DFT results

| crystal | symmetry | case | method | remark | result |
|---|---|---|---|---|---|
| K<sub>2</sub>Li<sub>2</sub>SeS | P4mm | - | r2SCAN | - | effective mass of holes in the a–b plane 1.0 m0; c-axis hole mass m<sub>h</sub>,c 44 m0 |
| BaCaRh2Si2 | P4mm | - | r2SCAN+rVV10 | - | cell volume per atom 23.6 Å3/atom |
| A15 V<sub>3</sub>Ge | Pm-3n | - | r2SCAN | - | average spin moment per V atom including induced moments 0.16 μB |
| xenotime TbPO<sub>4</sub> | - | substitutional Ca on the Tb site | r2SCAN with HSE06 band edges | further charges may be stable | full width at half maximum of the emission band at room temperature for electron capture at charge 0 0.78 eV |
| PdCu<sub>6</sub>Au | P-6m2 | - | r2SCAN | - | bare plasma frequency ω<sub>pl</sub> 6.75 eV; RMS Fermi velocity 8.95 ×10⁵ m/s; electrical resistivity times electron MFP 10.1 ×10⁻¹⁶ Ω m²; minimum plasma energy ħω_p 6.34 eV; plasma frequency along the direction where it is highest 7.49 eV; resistivity–mean free path product along the best axis 8.56 ×10⁻¹⁶ Ω m² |
| tetragonal MgSiAs<sub>2</sub>(110) with a tetragonal CdGeAs<sub>2</sub>(110) overlayer | - | - | r2SCAN+rVV10 with dielectric-dependent hybrid r2SCAN band edges | this method missed its lab check | valence band lineup (film measured from the substrate) 0.66 eV; conduction band lineup (film measured from the substrate) -0.86 eV |
| Hf<sub>6</sub>CO | C2/m | - | r2SCAN | - | total DOS at the Fermi energy calculated with SOC 0.52 per eV per atom; atomization energy per atom with SOC 6.76 eV per atom |
| MgGaAlTe<sub>4</sub> | I-4 | - | r2SCAN+rVV10 | - | mean onsite force constant of the magnesium atoms 80 N/m; mean onsite force constant of the gallium atoms 125 N/m; mean onsite force constant of the aluminum atoms 138 N/m; mean onsite force constant of the tellurium atoms 107 N/m |
| Ba<sub>2</sub>PtSe | R-3m | evaluated at temperature T = 300 K | r2SCAN+rVV10 | - | lattice contribution to the thermal conductivity 2.9 W/(m K); κ<sub>lat</sub> without phonon-isotope scattering 2.9 W/(m K); lattice thermal conductivity at a grain size of 100 nm 2.3 W/(m K); lattice thermal diffusivity (D<sub>lat</sub>) 2.4 mm²/s; heat capacity at constant volume (C<sub>v</sub>) 1.20 MJ/(m³ K); mode-heat-capacity-weighted average anharmonic linewidth as a percentage of frequency 1.3 |
| AgMn6(P3O10)(P2O7)2 | P21/m | - | r2SCAN+U | - | V<sub>zz</sub>(Ag) 5.32 ×10²¹ V/m²; silver electric field gradient (EFG) asymmetry parameter 0.40 |
| (10-2)-oriented MoTeSe surface | Pm | - | r2SCAN+rVV10 | may be polar | surface formation energy 0.78 J m⁻² |
| ScMgGa | P6<sub>3</sub>/mmc | - | r2SCAN | - | abs. cross section per particle volume (small sphere in water, 400–700 nm) 17 μm²/μm³; abs. cross section per particle volume (small sphere in water, 700–1350 nm) 5.5 μm²/μm³ |